First-principles data

Q: What does BEEF-vdW give for In6As5N in P31m, no. 157?
A: The unit-cell volume (12 atoms) is 328.1 Å³ and the volume per atom is 27.34 Å³.

Task: estimate the r²SCAN+D3(BJ) result for Nb2La5O12 in C2/m, no. 12.
Answer: unit-cell volume 587.9 Å³ and number of atoms in the cell 38